Simulation summary

Within r²SCAN+rVV10, orthorhombic Ti2O3(SO4) (F222) is found to have a theoretical band gap of 3.04 eV. Within r²SCAN+rVV10, orthorhombic InVO4 (Cmm2) (without spin polarization) is found to have a formation energy of -2.25 eV/atom. tetragonal Ti4VTe4(110) (I4/m) was studied in RPBE, where its adsorption energy of H by RPBE equals 0.49 eV. Within HSE06 with spin-orbit coupling, trigonal AgPb2SeI3 (P3m1) is found to have an overall share of the conduction edge's spins on one axis in HSE06 of 50 %, a valley splitting of the valence edge in HSE06 of 0.000 meV and an excess of the least direct gap over the band gap with spin-orbit coupling in HSE06 of 0.00 eV. Within r²SCAN+rVV10, Al2(SeO3)3·6H2O (P-62c) is found to have a magnetic moment of 0.00 μB/atom. Within PBEsol, MgHgS2 (P-4m2) is found to have a theoretical band gap of 1.04 eV. Nb_W (6-fold site) in monoclinic ordered Cd0.5Zn0.5WO4 (P2) (1 out of 4) was studied in PBEsol, where its lattice constant a equals 4.825 Å, its lattice constant b equals 5.845 Å, its lattice constant c equals 5.027 Å, its mean distance from the doped site to its 6 nearest neighbours equals 2.004 Å and its change in volume per atom equals 0.222 %. Within PBE, cubic Cs2PtCl6 (Fm-3m) (uniaxially strained by +0.75% along [001]) is found to have a static dielectric constant of 6.1. cubic LaCrO3 (Pm-3m) was studied in PBEsol (remark: not the ground state), where its magnetic moment equals 0.60 μB/atom. Within r2SCAN, LiRuGa2 (Fm-3m) is found to have a density of states within about 0.2 eV of the Fermi level of 0.395 states/eV per atom and a mean Fermi velocity of 7.426 10⁵ m/s. Within r2SCAN, CsPdSn4 (I4/mcm) is found to have a magnetic moment of 0.00 μB/atom. Within r²SCAN, of the electrons alone, at long wavelengths, rhombohedral TlLuSe2 (R-3m) is found to have a birefringence of 0.157 and a refractive index of 2.750.